Simulation summary

Calculations on C15H14Cl2CuN6O2 (P-1) with r2SCAN+rVV10 yield a magnetization M of 0.03 μB/atom.
Calculations on ThCaN$_{2}$ (R-3m) with r2SCANh yield a magnetization M of 0.00 μB/atom.